Computed values

When cubic MgIn3O (Pm-3m, no. 221) is calculated with BEEF-vdW, the volume of the conventional unit cell (Z = 1) is 120.2 Å³.

We ran rigid-ion Morse (force field) on orthorhombic lithium metagermanate (Cmc2_1, no. 36) and found that its volume of the conventional unit cell (Z = 4) is 264.2 Å³.

We ran DFT (r2SCAN) on trigonal Hf4Ti3In2PbB6N2 (P3m1, no. 156) and found that its volume of the conventional unit cell is 237.1 Å³ and its number of formula units Z is 1.

We ran PET-OMat-S (machine-learned potential) on monoclinic yttrium orthovanadate (P2/c, no. 13) and found that its volume of the conventional unit cell is 144.9 Å³ and its number of formula units Z is 2.

We ran AM05 on CaMg (R-3m) and found that its volume of the conventional unit cell (hexagonal axes, Z = 3) is 191.5 Å³.

We ran PET-OMat-S (machine-learned potential) on tetragonal MnFe2Ni (P4/mmm, no. 123) and found that its volume of the conventional unit cell is 44.30 Å³, its number of atoms in the cell is 4 and its volume per atom is 11.07 Å³.

We ran DFT-PBEsol on monoclinic MgZn3Te4 (Pm, no. 6) and found that its volume of the conventional unit cell is 233.8 Å³ and its number of formula units Z is 1.

We ran rVV10 on monoclinic WMoO6 (Pm, no. 6) and found that its volume of the conventional unit cell (8 atoms) is 102.9 Å³ and its volume per atom is 12.86 Å³.

We ran r2SCAN+rVV10 on rhombohedral LaCdI (R-3m, no. 166) and found that its volume of the conventional unit cell (hexagonal axes) is 650.3 Å³ and its number of atoms in the cell is 18.

We ran SevenNet-l3i5 (machine-learned potential) on Ti3GeC (Cmcm) and found that its volume of the conventional unit cell is 279.5 Å³ and its number of formula units Z is 4.

We ran SevenNet-0+D3(BJ) (machine-learned potential) on orthorhombic GeSnO4 (Cmmm, no. 65) and found that its volume of the conventional unit cell is 131.7 Å³, its number of formula units Z is 2 and its volume per atom is 10.97 Å³.

We ran r2SCANh on trigonal lanthanum orthotellurate (P321, no. 150) and found that its volume of the conventional unit cell (Z = 3) is 417.1 Å³.